Simulation summary

Formula & Symmetry & Case & Method & Strain energy E$_s$ [meV/atom] & Applied uniaxial stress (σ > 0 for tension) [GPa] \\
\hline
Ba$_3$O$_9$Sn$_2$Zr & P4/mmm, #123 & +0.5% axial strain in the [001] direction & GGA-PBEsol & 0.234 & 1.257 \\
InGa2AsSb2 & I-4m2 & -0.5% uniaxial strain along [100] & SevenNet-l3i5+D3(BJ) (machine-learned potential) & 0.104 & -0.236 \\